Calculated properties

[DFT (r2SCAN)] delafossite LuAgO2 in R-3m, temperature: 295: lattice thermal conductivity along c at 295 K by the Boltzmann equation in r2SCAN = 13.54 W/(m K)